At the r2SCAN with HSE06 band edges level, a Tm_Li center in Li4SeO5 in C2/c (site 8f at 0.11 0.17 0.44) (remark: further charges may be stable) shows a spectral width of the emission at T = 300 K (h⁺ capture, initial q = 0) of 0.69 eV.